Calculated properties

Ge₂Si₄Ti₂V (C222, no. 21) by PBEsol+DMFT -> γ 8.352 mJ/(mol K²)
BaCuFeO3 (P4/nmm) by PET-OMat, harmonic, on a structure that the potential relaxed and DFT didn't -> first phononic band gap edge ratio from a machine-learned interatomic potential (upper/lower, 1 when there is no gap) 1.02, ZPE (MLIP) 49.6 meV per atom, vibrational entropy at 298 K by a learned potential 156.0 J/(mol K)
GePd₃ (Pm3̄m, no. 221) by r2SCAN -> energy above the hull (EAH) 90 meV per atom, cohesive energy (E_coh) 4.39 eV atom⁻¹, D(EF) 0.25 per eV per atom, Sommerfeld parameter γ from the bare DOS at EF 2.32 mJ/(mol K²), mass per unit volume 11.01 g/cm³
La4N2Te2Se (C2/m) by r2SCAN+rVV10 -> S_vib at 50 K 46.8 J/(mol K), S_vib at 100 K 128.7 J/(mol K), S_vib at 200 K 246.6 J/(mol K), S_vib at 298 K 325.8 J/(mol K), S_vib at 600 K 475.2 J/(mol K), S_vib at 1000 K 588.6 J/(mol K)
amorphous hafnium aluminum silicon oxynitride (Hf₀.₇Al₀.₂₅Si₀.₀₅O₀.₇₅N₀.₇₅) by r2SCAN+rVV10 (remark: a learned potential made the glass) -> vibrational entropy S_vib at 300 K 2.26 k_B per atom, zero-point vibrational energy (ZPVE) 75.0 meV per atom
Cu₂DyIn (Fm3̄m, no. 225) by r2SCAN -> energy above the hull (EAH) 30 meV per atom, D(EF) 0.32 per eV per atom, Sommerfeld parameter γ from the bare DOS at EF 3.04 mJ/(mol K²), mass per unit volume 9.47 g/cm³
MnTe₄V (P2/m, no. 10) by r2SCAN+rVV10 -> energy above the hull (EAH) 49 meV per atom, cohesive energy (E_coh) 3.50 eV atom⁻¹, D(EF) 0.34 per eV per atom, Sommerfeld parameter γ from the bare DOS at EF 4.80 mJ/(mol K²), mass per unit volume 6.38 g/cm³, spin-orbit-corrected formation energy per atom -0.432 eV atom⁻¹
amorphous Zr62Cu38 by r2SCAN (remark: a learned potential made the glass) -> vibrational entropy S_vib at 300 K 4.58 k_B per atom, zero-point vibrational energy (ZPVE) 25.8 meV per atom